First-principles data

Task: estimate the HSE06 result for CoAgAl$_2$ (No. 67).
Answer: unit cell volume (16 atoms) 218.9 Å³ and volume per atom 13.68 Å³